Simulation summary

Sr₃Po₂Se (P3̄m1) was studied in HSE, where its theoretical VBM–CBM gap equals 2.2 eV.
Within HSE, lithium iron tungsten oxide (Li₂FeW₂O₈) (P1̄) is found to have a theoretical VBM–CBM gap of 2.7 eV.